First-principles data

Ni1 Pt3 Si4 Y2 (No. 115) was studied in r2SCAN meta-GGA, where its ε″ (interband, 0.5 eV) equals 48, its ε″ (interband, 0.75 eV) equals 25, its ε″ (interband, 1 eV) equals 25, its ε″ (interband, 1.25 eV) equals 23, its ε″ (interband, 1.5 eV) equals 15 and its ε″ (interband, 2 eV) equals 11.